hexagonal diamond silicon (space group P63/mmc, #194) by SCC-DFTB (tight binding) -> unit cell volume (4 atoms) 81.47 Å³, volume per atom 20.37 Å³
Zn2Cd2S2SeTe (space group Aem2) by r2SCAN -> unit cell volume 809.8 Å³, number of atoms in the cell 32
CsLiIn4Bi2 (space group P3m1) by PBEsol -> volume of the conventional unit cell 258.6 Å³, number of formula units Z 1
VNb3CN3 (space group P3m1) by HSE06 -> unit cell volume (8 atoms) 82.12 Å³